DFT results

Calculations on CsRbMgFeH6 (P3m1) with PET-OMat-S (machine-learned potential) yield a conventional cell volume (Z = 1) of 163.1 Å³.
Calculations on Co2InS2 (#139) with DFT-PBEsol yield a conventional cell volume (Z = 2) of 164.8 Å³.
Calculations on Cl4Cs3F2Fe (#123) with r2SCAN+U+rVV10 yield a conventional cell volume of 533.2 Å³ and a number of atoms in the cell of 20.
With DFT-r2SCAN, we obtain for dicobalt silicide (#189) a conventional cell volume of 99.53 Å³, a number of formula units Z of 3 and a volume per atom of 11.06 Å³.
Calculations on Bi2Hf35O96Sn11 (#3) with DFT-r2SCAN yield a conventional cell volume (144 atoms) of 1765 Å³ and a volume per atom of 12.26 Å³.
With PET-OMat-S (machine-learned potential), we obtain for AlCo2GaMn2Ti2 (#115) a conventional cell volume of 100.4 Å³, a number of formula units Z of 1 and a volume per atom of 12.55 Å³.
With PET-OMat-S (machine-learned potential), we obtain for Co3Lu2NiSi4 (#21) a conventional cell volume of 285.7 Å³ and a number of atoms in the cell of 20.
With DFT-PBEsol, we obtain for Se9W2Y2 (#2) a conventional cell volume (26 atoms) of 637.5 Å³ and a volume per atom of 24.52 Å³.
Calculations on hafnium ditelluride (#164) with PBE+D3(BJ) yield a conventional cell volume of 85.66 Å³, a number of formula units Z of 1 and a volume per atom of 28.55 Å³.
Calculations on AgCNO (#11) with r2SCAN+D3(BJ) yield a conventional cell volume of 112.7 Å³, a number of atoms in the cell of 8 and a volume per atom of 14.09 Å³.
Calculations on AgBaGaZn2 (#44) with DFT-PBEsol yield a conventional cell volume (Z = 2) of 217.9 Å³ and a volume per atom of 21.79 Å³.
Calculations on O4SiSn (#65) with SevenNet-l3i5 (machine-learned potential) yield a conventional cell volume (12 atoms) of 121.8 Å³ and a volume per atom of 10.15 Å³.
Calculations on AlCoTiV (#216) with r2SCAN+rVV10 yield a conventional cell volume (Z = 4) of 215.2 Å³.
Calculations on CoCr4Rh (#216) with DFT-PBEsol yield a conventional cell volume of 276.9 Å³, a number of formula units Z of 4 and a volume per atom of 11.54 Å³.
Calculations on CsP2RhRu (#119) with r2SCAN+rVV10 yield a conventional cell volume of 221.5 Å³, a number of formula units Z of 2 and a volume per atom of 22.15 Å³.
Calculations on NaPSn (#156) with PET-OMat-S (machine-learned potential) yield a conventional cell volume (3 atoms) of 78.93 Å³.
Calculations on zinc-blende aluminum arsenide (#216) with PET-MAD-S 1.6+D3(BJ) (machine-learned potential) yield a conventional cell volume of 180.7 Å³ and a number of atoms in the cell of 8.
Calculations on VO2 (Pbca) with DFT-r2SCAN yield a conventional cell volume (24 atoms) of 244.6 Å³.
With PET-MAD-S 1.6 (machine-learned potential), we obtain for Cu2CoS3 (Pmmn) a conventional cell volume (12 atoms) of 207.6 Å³.
Calculations on orthorhombic copper cadmium germanium selenide with DFT-HSE06 yield a conventional cell volume (16 atoms) of 374.9 Å³ and a volume per atom of 23.43 Å³.
With r2SCAN+rVV10, we obtain for Cu3Se5W (#143) a conventional cell volume of 1453 Å³, a number of formula units Z of 8 and a volume per atom of 20.18 Å³.
With r2SCAN+rVV10, we obtain for Si7Sn (#121) a conventional cell volume of 345.0 Å³ and a number of formula units Z of 2.
Calculations on niobium oxide diiodide (#31) with r2SCAN+D4 yield a conventional cell volume of 443.0 Å³, a number of formula units Z of 4 and a volume per atom of 27.69 Å³.
With DFT-r2SCAN, we obtain for Co4FeZr (#216) a conventional cell volume of 305.8 Å³ and a number of formula units Z of 4.
Calculations on Mg4Ni4Y3 (#71) with DFT-r2SCAN yield a conventional cell volume (Z = 2) of 425.9 Å³ and a volume per atom of 19.36 Å³.
Calculations on AlAs4In5Sb2 (#156) with MS1 yield a conventional cell volume (12 atoms) of 357.9 Å³.
With r2SCAN+rVV10, we obtain for Ge2MgTe2 (#164) a conventional cell volume of 139.6 Å³, a number of atoms in the cell of 5 and a volume per atom of 27.92 Å³.
With DFT-r2SCAN, we obtain for IrThZn (#62) a conventional cell volume (Z = 4) of 243.8 Å³.
Calculations on Co4Hf3Ni4Zn4Zr (#215) with r2SCAN+rVV10 yield a conventional cell volume of 212.7 Å³, a number of formula units Z of 1 and a volume per atom of 13.29 Å³.
Calculations on Al2Ga3Sb5 (#160) with MACE-MPA-0 (machine-learned potential) yield a conventional cell volume (hexagonal axes) of 895.5 Å³, a number of formula units Z of 3 and a volume per atom of 29.85 Å³.
With DFT-PBEsol, we obtain for AlCo5Mo2 (#38) a conventional cell volume (Z = 2) of 185.2 Å³ and a volume per atom of 11.58 Å³.
With vdW-DF2, we obtain for InAlSSe (Pm) a conventional cell volume (8 atoms) of 228.1 Å³.